compound, space group, system, lab value, theory, result
Cu2ZnO4, Fd-3m, at 300 K, -, r2SCAN meta-GGA, lattice thermal conductivity κL 36 W/m-K; κL (isotopically pure) 37 W/m-K; lattice thermal conductivity at a grain size of 100 nm 14 W/m-K; lattice thermal diffusivity αL 12 mm²/s; isochoric heat capacity Cv 3.14 MJ/(m³ K); heat-capacity-weighted phonon–phonon linewidth in per cent of frequency 0.65
Gd3Au3Bi4, I-43d, at 300 K, -, r²SCAN+rVV10, lattice thermal conductivity κL 1.3 W/m-K; κL (isotopically pure) 1.3 W/m-K; lattice thermal conductivity at a grain size of 100 nm 0.87 W/m-K; lattice thermal diffusivity αL 0.84 mm²/s; isochoric heat capacity Cv 1.58 MJ/(m³ K); heat-capacity-weighted phonon–phonon linewidth in per cent of frequency 1.6
Mg3CoCl8, R-3m, at 600 K, -, r²SCAN+U+rVV10, lattice thermal conductivity κL 2.4 W/m-K; κL (isotopically pure) 2.5 W/m-K; lattice thermal conductivity at a grain size of 100 nm 2.1 W/m-K; lattice thermal diffusivity αL 1.3 mm²/s; isochoric heat capacity Cv 1.86 MJ/(m³ K); heat-capacity-weighted phonon–phonon linewidth in per cent of frequency 5.5
CaMnGe, P4/nmm, at 600 K, -, r2SCAN meta-GGA, lattice thermal conductivity κL 3.2 W/m-K; κL (isotopically pure) 3.3 W/m-K; lattice thermal conductivity at a grain size of 100 nm 2.6 W/m-K; lattice thermal diffusivity αL 1.7 mm²/s; isochoric heat capacity Cv 1.91 MJ/(m³ K); heat-capacity-weighted phonon–phonon linewidth in per cent of frequency 1.4
PtRhF6, P-1, at 300 K, -, r2SCAN meta-GGA, lattice thermal conductivity κL 11 W/m-K; κL (isotopically pure) 11 W/m-K; lattice thermal conductivity at a grain size of 100 nm 8.1 W/m-K; lattice thermal diffusivity αL 4.0 mm²/s; isochoric heat capacity Cv 2.74 MJ/(m³ K); heat-capacity-weighted phonon–phonon linewidth in per cent of frequency 2.3
dicalcium stannide, Pnma, at 300 K, -, r2SCAN meta-GGA, phonon thermal conductivity along the a axis 1.3 W/m-K; lattice thermal conductivity along the b axis 1.6 W/m-K; lattice thermal conductivity κl in the c direction 1.4 W/m-K
CsMnAs, P4/nmm, at 300 K, -, r²SCAN+rVV10, phonon thermal conductivity along the a axis 3.8 W/m-K; lattice thermal conductivity along the b axis 3.8 W/m-K; lattice thermal conductivity κl in the c direction 1.3 W/m-K
Ba2Zn2P3, C2/m, at 300 K, -, r²SCAN+rVV10, phonon thermal conductivity along the a axis 1.1 W/m-K; lattice thermal conductivity along the b axis 1.9 W/m-K; lattice thermal conductivity κl in the c direction 0.86 W/m-K
SrTiSi3O9, P-6c2, at 600 K, -, r2SCAN meta-GGA, phonon thermal conductivity along the a axis 1.7 W/m-K; lattice thermal conductivity along the b axis 1.7 W/m-K; lattice thermal conductivity κl in the c direction 2.5 W/m-K
Na5GdMo4O16, I41/a, at 300 K, -, r2SCAN meta-GGA, phonon thermal conductivity along the a axis 1.4 W/m-K; lattice thermal conductivity along the b axis 1.4 W/m-K; lattice thermal conductivity κl in the c direction 1.3 W/m-K
Zn2GaCr3Te8, R-3m, at 300 K, -, r²SCAN+rVV10, phonon thermal conductivity along the a axis 5.6 W/m-K; lattice thermal conductivity along the b axis 5.6 W/m-K; lattice thermal conductivity κl in the c direction 4.9 W/m-K
Sr2ScAlO5, Cmc21, at 600 K, -, r2SCAN meta-GGA, phonon thermal conductivity along the a axis 4.6 W/m-K; lattice thermal conductivity along the b axis 1.8 W/m-K; lattice thermal conductivity κl in the c direction 1.8 W/m-K
Ta4Rh5Sb5, I-4, at 600 K, -, r2SCAN meta-GGA, lattice thermal conductivity κL 5.8 W/m-K; κL (isotopically pure) 5.8 W/m-K; lattice thermal conductivity at a grain size of 100 nm 3.5 W/m-K; lattice thermal diffusivity αL 2.9 mm²/s; isochoric heat capacity Cv 1.98 MJ/(m³ K); heat-capacity-weighted phonon–phonon linewidth in per cent of frequency 1.1
Sr3CdIrO6, R-3c, at 600 K, -, r2SCAN meta-GGA, phonon thermal conductivity along the a axis 1.9 W/m-K; lattice thermal conductivity along the b axis 1.9 W/m-K; lattice thermal conductivity κl in the c direction 2.8 W/m-K
zircon lutetium vanadate, -, at 300 K, "thermal conductivity 9.77 W/(m K) (zircon type, along c)", r2SCAN meta-GGA, lattice thermal conductivity κL 6.9 W/m-K; κL (isotopically pure) 6.9 W/m-K; lattice thermal conductivity at a grain size of 100 nm 4.9 W/m-K; lattice thermal diffusivity αL 2.9 mm²/s; isochoric heat capacity Cv 2.41 MJ/(m³ K); heat-capacity-weighted phonon–phonon linewidth in per cent of frequency 2.3
BeSnN2, Pna21, at 300 K, -, r2SCAN meta-GGA, lattice thermal conductivity κL 20 W/m-K; κL (isotopically pure) 22 W/m-K; lattice thermal conductivity at a grain size of 100 nm 8.9 W/m-K; lattice thermal diffusivity αL 8.2 mm²/s; isochoric heat capacity Cv 2.46 MJ/(m³ K); heat-capacity-weighted phonon–phonon linewidth in per cent of frequency 0.56